DFT results

B2NP (space group P-3m1) / rVV10 / cell volume V (Z = 2) 87.78 Å³ / volume per atom 10.97 Å³
MnIr₂Zn (space group No. 123) / DFT (PBEsol) (remark: not the ground state) / conventional cell volume (4 atoms) 52.06 Å³
K₂MgCl₂I₂ (space group No. 139) / DFT (PBEsol) / cell volume V (Z = 2) 437.6 Å³
CaGa₄P₄S (space group No. 160) / r2SCAN meta-GGA / unit-cell volume (hexagonal axes) 660.3 Å³ / number of formula units Z 3
Rh₆Zn₅B (space group No. 71) / MACE-MPA-0 (machine-learned potential) / unit-cell volume (24 atoms) 316.9 Å³ / volume per atom 13.20 Å³
BaWS₄ (space group No. 142) / r2SCAN+rVV10 / conventional cell volume 2932 Å³ / number of atoms in the cell 96
Pb₂TiRuO₆ (space group No. 87) / SevenNet-0 (machine-learned potential) / conventional cell volume 250.8 Å³ / number of atoms in the cell 20
Zr2CuH2 (space group I4/mmm) / r2SCAN+D3 / unit cell volume (Z = 2) 122.7 Å³
C6H4F4Br2As2 (space group P-1) / r2SCAN+D3(BJ)-ATM / unit cell volume 292.3 Å³ / number of formula units Z 1 / volume per atom 16.24 Å³
K₆OSI₂ (space group No. 225) / r2SCAN meta-GGA / unit-cell volume (40 atoms) 1419 Å³
KLiSbH (space group No. 129) / r2SCAN+rVV10 / conventional cell volume (Z = 2) 194.8 Å³
cubic Laves phase lanthanum dialuminide (space group No. 227) / optB86b-vdW / volume of the conventional unit cell 531.4 Å³ / number of atoms in the cell 24